Simulation summary

Within DFT-r2SCAN, diaspore-type GaHO2 is found to have an elastic tensor component C11 of 261 GPa, an elastic tensor component C12 of 110 GPa, an elastic tensor component C13 of 81.2 GPa, an elastic tensor component C22 of 327 GPa, an elastic tensor component C23 of 57.8 GPa and an elastic tensor component C33 of 208 GPa.
Within DFT-r2SCAN, the strontium gallium silicide Sr2Ga7Si (P-4m2) is found to have a volume-normalized absorption cross section of a small nanosphere in water (400–700 nm) of 11 μm²/μm³ and a volume-normalized absorption cross section of a small nanosphere in water (700–1350 nm) of 3.8 μm²/μm³.
Within DFT-r2SCAN, the scandium zirconium titanium oxide ScZr2TiO (P4/mmm) is found to have a R(450 nm) of 50 %, a R(550 nm) of 56 %, a R(633 nm) of 56 % and a R(650 nm) of 56 %.
Within DFT-r2SCAN, the barium ruthenium oxide Ba3RuO6 (C2/m) is found to have a percent expansion of the a axis for 1% volume expansion of 0.28, a percentage b-axis strain at 1% volumetric strain of 0.34 and a Δc/c (%) per 1% ΔV/V of 0.28.
Within DFT-r2SCAN, an isolated Au solute atom in titanium carbide Ti2C (Fd-3m) (remark: it replaces Ti; with a chemical potential of 0.0 eV for the replaced atom) is found to have a solution energy E_sol (elemental solute reference) of 2.61 eV.
SnGe2Si5 (R3m) was studied in r2SCAN+SOC, where its cell volume per atom equals 22.4 Å^3/atom.
Within r2SCAN with HSE06 band edges, Al on B's site in CaMgB14 (Imma) (site 16j at 0.16 0.06 0.84) is found to have a number of singly occupied orbitals in the +1 charge state of 1 and a number of singly occupied orbitals in the 0 charge state of 0.00.
Within r2SCAN+rVV10, Immm LiC(011) on Cm B4C(010), fit 2 is found to have a minimum interfacial distance of 1.52 Å.
Zr2MoPd intermetallic (P4/mmm) was studied in vdW-DF3-opt1, where its DOS near EF (about ±0.2 eV) equals 0.634 states/eV per atom and its average Fermi velocity equals 3.662 10⁵ m/s.
Hg2Zn4S3Se3 (P3m1) (+1% uniaxial strain along [0001]) was studied in DFT-r2SCAN (remark: without LO-TO splitting), where its highest phonon wavenumber at q = 0 (without LO–TO splitting) equals 328 1/cm.
Within r2SCAN+rVV10, the platinum fluoride PtF4 (P2/c) is found to have a dNN(Pt–F) of 1.87 Å.
the cadmium zinc oxide CdZnO2 (Pna2_1) was studied in DFT-HSE06, where its ε∞ equals 4.23, its n equals 2.06, its birefringence equals 0.016, its sub-bandgap reflectance equals 0.119 and its electronic polarizability volume equals 6.85 Å³ per formula unit.